Simulation summary

## Zr5Mn7 [P-1, #2]
DFT-r2SCAN results
Drude plasma energy ħΩ_p: 1.35 eV
RMS Fermi velocity: 1.18 ×10⁵ m/s
resistivity–mean free path product (ρλ): 34.2 ×10⁻¹⁶ Ω m²
minimum plasma energy ħω_p: 1.27 eV
largest principal plasma frequency: 1.40 eV
product of bulk resistivity and mean free path (ρ0λ) along the optimal axis: 31.8 ×10⁻¹⁶ Ω m²

## ordered IrGa0.5Al1.5 [Pmc2_1, #26]
DFT-r2SCAN results
Drude plasma energy ħΩ_p: 4.63 eV
RMS Fermi velocity: 7.34 ×10⁵ m/s
resistivity–mean free path product (ρλ): 17.6 ×10⁻¹⁶ Ω m²
minimum plasma energy ħω_p: 3.21 eV
largest principal plasma frequency: 6.60 eV
product of bulk resistivity and mean free path (ρ0λ) along the optimal axis: 9.24 ×10⁻¹⁶ Ω m²

## Pt8Ga2Ge [C2/m]
DFT-r2SCAN results
Drude plasma energy ħΩ_p: 3.54 eV
RMS Fermi velocity: 4.23 ×10⁵ m/s
resistivity–mean free path product (ρλ): 18.2 ×10⁻¹⁶ Ω m²
minimum plasma energy ħω_p: 2.79 eV
largest principal plasma frequency: 3.94 eV
product of bulk resistivity and mean free path (ρ0λ) along the optimal axis: 15.3 ×10⁻¹⁶ Ω m²

## Y5Co2Zn [I4/mcm, #140]
DFT-r2SCAN results
Drude plasma energy ħΩ_p: 1.64 eV
RMS Fermi velocity: 1.80 ×10⁵ m/s
minimum plasma energy ħω_p: 1.38 eV
largest principal plasma frequency: 1.75 eV

## Mg5InGa [C2/c]
DFT-r2SCAN results
Drude plasma energy ħΩ_p: 5.68 eV
RMS Fermi velocity: 8.96 ×10⁵ m/s
resistivity–mean free path product (ρλ): 14.8 ×10⁻¹⁶ Ω m²
minimum plasma energy ħω_p: 5.22 eV
largest principal plasma frequency: 6.09 eV
product of bulk resistivity and mean free path (ρ0λ) along the optimal axis: 13.2 ×10⁻¹⁶ Ω m²

## Ba4Pt2Cl [R-3m, #166]
r2SCAN+rVV10 results
Drude plasma energy ħΩ_p: 2.37 eV
RMS Fermi velocity: 4.25 ×10⁵ m/s
resistivity–mean free path product (ρλ): 38.2 ×10⁻¹⁶ Ω m²
minimum plasma energy ħω_p: 1.05 eV
largest principal plasma frequency: 2.80 eV
product of bulk resistivity and mean free path (ρ0λ) along the optimal axis: 27.9 ×10⁻¹⁶ Ω m²

## Mg6Zn5Al [Cmmm]
DFT-r2SCAN results
Drude plasma energy ħΩ_p: 7.82 eV
RMS Fermi velocity: 11.9 ×10⁵ m/s
resistivity–mean free path product (ρλ): 10.1 ×10⁻¹⁶ Ω m²
minimum plasma energy ħω_p: 7.49 eV
largest principal plasma frequency: 8.02 eV
product of bulk resistivity and mean free path (ρ0λ) along the optimal axis: 9.71 ×10⁻¹⁶ Ω m²

## NiAs-type chromium monotelluride
DFT-r2SCAN results
Drude plasma energy ħΩ_p: 3.04 eV
RMS Fermi velocity: 4.37 ×10⁵ m/s
resistivity–mean free path product (ρλ): 25.9 ×10⁻¹⁶ Ω m²
minimum plasma energy ħω_p: 2.58 eV
largest principal plasma frequency: 3.80 eV
product of bulk resistivity and mean free path (ρ0λ) along the optimal axis: 16.7 ×10⁻¹⁶ Ω m²

## LaPd8 [I4/mmm, #139]
DFT-r2SCAN results
Drude plasma energy ħΩ_p: 4.04 eV
RMS Fermi velocity: 3.21 ×10⁵ m/s
resistivity–mean free path product (ρλ): 12.0 ×10⁻¹⁶ Ω m²
minimum plasma energy ħω_p: 3.95 eV
largest principal plasma frequency: 4.22 eV
product of bulk resistivity and mean free path (ρ0λ) along the optimal axis: 10.2 ×10⁻¹⁶ Ω m²

## Ni6Cu5Zn [Immm, #71]
DFT-r2SCAN results
Drude plasma energy ħΩ_p: 5.42 eV
RMS Fermi velocity: 4.07 ×10⁵ m/s
resistivity–mean free path product (ρλ): 7.91 ×10⁻¹⁶ Ω m²
minimum plasma energy ħω_p: 5.34 eV
largest principal plasma frequency: 5.55 eV
product of bulk resistivity and mean free path (ρ0λ) along the optimal axis: 7.34 ×10⁻¹⁶ Ω m²

## RhPdGe2 [P2_1/m, #11]
DFT-r2SCAN results
Drude plasma energy ħΩ_p: 3.72 eV
RMS Fermi velocity: 4.92 ×10⁵ m/s
resistivity–mean free path product (ρλ): 20.4 ×10⁻¹⁶ Ω m²
minimum plasma energy ħω_p: 2.69 eV
largest principal plasma frequency: 4.90 eV
product of bulk resistivity and mean free path (ρ0λ) along the optimal axis: 14.4 ×10⁻¹⁶ Ω m²

## BiScSbO6 [P-31c, #163]
DFT-r2SCAN results
Drude plasma energy ħΩ_p: 2.01 eV
RMS Fermi velocity: 2.64 ×10⁵ m/s
resistivity–mean free path product (ρλ): 35.1 ×10⁻¹⁶ Ω m²
minimum plasma energy ħω_p: 1.75 eV
largest principal plasma frequency: 2.46 eV
product of bulk resistivity and mean free path (ρ0λ) along the optimal axis: 25.6 ×10⁻¹⁶ Ω m²

## Hf4GaC2Te [P-6m2, #187]
DFT-r2SCAN results
Drude plasma energy ħΩ_p: 3.40 eV
RMS Fermi velocity: 6.23 ×10⁵ m/s
resistivity–mean free path product (ρλ): 27.5 ×10⁻¹⁶ Ω m²
minimum plasma energy ħω_p: 1.86 eV
largest principal plasma frequency: 3.95 eV
product of bulk resistivity and mean free path (ρ0λ) along the optimal axis: 21.0 ×10⁻¹⁶ Ω m²

## Ca3Au4Sn4 [Immm, #71]
DFT-r2SCAN results
Drude plasma energy ħΩ_p: 3.83 eV
RMS Fermi velocity: 5.95 ×10⁵ m/s
resistivity–mean free path product (ρλ): 21.2 ×10⁻¹⁶ Ω m²
minimum plasma energy ħω_p: 3.55 eV
largest principal plasma frequency: 4.29 eV
product of bulk resistivity and mean free path (ρ0λ) along the optimal axis: 17.5 ×10⁻¹⁶ Ω m²

## Mg2NiIr3Sn4 [P-4m2, #115]
DFT-r2SCAN results
Drude plasma energy ħΩ_p: 3.57 eV
RMS Fermi velocity: 4.82 ×10⁵ m/s
resistivity–mean free path product (ρλ): 20.5 ×10⁻¹⁶ Ω m²
minimum plasma energy ħω_p: 3.06 eV
largest principal plasma frequency: 3.80 eV
product of bulk resistivity and mean free path (ρ0λ) along the optimal axis: 17.6 ×10⁻¹⁶ Ω m²

## TaAu8 [I4/mmm, #139]
DFT-r2SCAN results
Drude plasma energy ħΩ_p: 5.25 eV
RMS Fermi velocity: 7.01 ×10⁵ m/s
resistivity–mean free path product (ρλ): 13.4 ×10⁻¹⁶ Ω m²
minimum plasma energy ħω_p: 4.71 eV
largest principal plasma frequency: 6.20 eV
product of bulk resistivity and mean free path (ρ0λ) along the optimal axis: 9.26 ×10⁻¹⁶ Ω m²

## Sr2PdAlO6 [R-3m, #166]
DFT-r2SCAN results
Drude plasma energy ħΩ_p: 1.22 eV
RMS Fermi velocity: 1.84 ×10⁵ m/s
resistivity–mean free path product (ρλ): 62.2 ×10⁻¹⁶ Ω m²
minimum plasma energy ħω_p: 0.11 eV
largest principal plasma frequency: 1.49 eV
product of bulk resistivity and mean free path (ρ0λ) along the optimal axis: 41.6 ×10⁻¹⁶ Ω m²

## Zr12CuAl3 [P4/mmm, #123]
DFT-r2SCAN results
Drude plasma energy ħΩ_p: 2.98 eV
RMS Fermi velocity: 2.69 ×10⁵ m/s
resistivity–mean free path product (ρλ): 16.5 ×10⁻¹⁶ Ω m²
minimum plasma energy ħω_p: 2.95 eV
largest principal plasma frequency: 3.02 eV
product of bulk resistivity and mean free path (ρ0λ) along the optimal axis: 16.4 ×10⁻¹⁶ Ω m²

## LaSc2Ag2Sn2 [R-3m, #166]
DFT-r2SCAN results
Drude plasma energy ħΩ_p: 2.52 eV
RMS Fermi velocity: 3.22 ×10⁵ m/s
resistivity–mean free path product (ρλ): 26.5 ×10⁻¹⁶ Ω m²
minimum plasma energy ħω_p: 2.40 eV
largest principal plasma frequency: 2.74 eV
product of bulk resistivity and mean free path (ρ0λ) along the optimal axis: 22.4 ×10⁻¹⁶ Ω m²

## Pd8Al2Sn [C2/m, #12]
DFT-r2SCAN results
Drude plasma energy ħΩ_p: 5.39 eV
RMS Fermi velocity: 6.61 ×10⁵ m/s
resistivity–mean free path product (ρλ): 12.2 ×10⁻¹⁶ Ω m²
minimum plasma energy ħω_p: 4.97 eV
largest principal plasma frequency: 6.06 eV
product of bulk resistivity and mean free path (ρ0λ) along the optimal axis: 10.1 ×10⁻¹⁶ Ω m²

## Ti6Sn2C [Fm-3m, #225]
DFT-r2SCAN results
Drude plasma energy ħΩ_p: 1.42 eV
RMS Fermi velocity: 2.15 ×10⁵ m/s
resistivity–mean free path product (ρλ): 55.0 ×10⁻¹⁶ Ω m²

## HfTiSnC [P-3m1]
DFT-r2SCAN results
Drude plasma energy ħΩ_p: 4.47 eV
RMS Fermi velocity: 4.88 ×10⁵ m/s
resistivity–mean free path product (ρλ): 14.5 ×10⁻¹⁶ Ω m²
minimum plasma energy ħω_p: 2.77 eV
largest principal plasma frequency: 5.11 eV
product of bulk resistivity and mean free path (ρ0λ) along the optimal axis: 11.3 ×10⁻¹⁶ Ω m²

## ScNb3C4 [Cmmm]
DFT-r2SCAN results
Drude plasma energy ħΩ_p: 5.13 eV
RMS Fermi velocity: 6.33 ×10⁵ m/s
resistivity–mean free path product (ρλ): 12.4 ×10⁻¹⁶ Ω m²
minimum plasma energy ħω_p: 4.84 eV
largest principal plasma frequency: 5.27 eV
product of bulk resistivity and mean free path (ρ0λ) along the optimal axis: 11.4 ×10⁻¹⁶ Ω m²

## Rh2NbGe [I4/mmm, #139]
DFT-r2SCAN results
Drude plasma energy ħΩ_p: 4.31 eV
RMS Fermi velocity: 4.52 ×10⁵ m/s
resistivity–mean free path product (ρλ): 12.8 ×10⁻¹⁶ Ω m²
minimum plasma energy ħω_p: 4.27 eV
largest principal plasma frequency: 4.39 eV
product of bulk resistivity and mean free path (ρ0λ) along the optimal axis: 11.9 ×10⁻¹⁶ Ω m²